crystal; symmetry; method; result
LaAu4Ga2Al; No. 166; DFT-r2SCAN; N(EF) with SOC 0.34 per eV per atom
CaAg2SnBr6; No. 148; r²SCAN+rVV10 shifted to the HSE06 gap; "photon energy at which the direct absorption coefficient reaches 1 μm⁻¹ 3.83 eV; calculated absorption edge offset above Eg 0.13 eV; photon energy at which the direct absorption coefficient reaches 10 μm⁻¹ 3.92 eV; absorption coefficient at 589 nm from direct transitions 0.00 per μm; maximum theoretical PV efficiency for a 0.5-micrometer-thick absorber (direct absorption only) 0.2 %"